Q: What does PBEsol give for Ta4C2As (P63/mmc, #194)?
A: The unit-cell volume is 192.5 Å³ and the number of formula units Z is 2.

Task: estimate the r²SCAN result for Pd3PtSn (Pnma, #62).
Answer: unit cell volume (20 atoms) 316.8 Å³

Q: What does PBE give for Fe2CoNi (P2/m, #10)?
A: The volume of the unit cell (Z = 1) is 45.71 Å³ and the volume per atom is 11.43 Å³.

Q: What does PBEsol give for 6H-silicon carbide?
A: The unit cell volume (Z = 6) is 124.0 Å³.

Q: What does r²SCAN give for NdSm2Ta3O12 (P2/c)?
A: The conventional cell volume (36 atoms) is 467.6 Å³.

Task: estimate the r²SCAN result for LaAmO4 (R-3m, #166).
Answer: unit cell volume (hexagonal axes) 250.2 Å³ and number of atoms in the cell 18

Q: What does r²SCAN+rVV10 give for Lu2HgS4 (Pnma)?
A: The unit cell volume is 658.0 Å³ and the number of atoms in the cell is 28.

Q: What does r²SCAN+D3(BJ) give for MgCd2ZnTeSe3 (P1)?
A: The volume of the conventional unit cell is 220.8 Å³, the number of formula units Z is 1 and the volume per atom is 27.59 Å³.

Q: What does r²SCAN give for TmTl3 (Pm-3m)?
A: The cell volume V is 103.6 Å³ and the number of formula units Z is 1.

Q: What does HSE06 give for Y6MoO12 (R-3, #148)?
A: The volume of the unit cell (hexagonal axes, Z = 3) is 762.7 Å³.

Task: estimate the PBEsol result for TaPt3 (Pm-3m).
Answer: volume of the unit cell (Z = 1) 61.67 Å³

Task: estimate the r²SCAN result for CdZnSiGeAs4 (I-4).
Answer: volume of the conventional unit cell 372.6 Å³, number of atoms in the cell 16 and volume per atom 23.29 Å³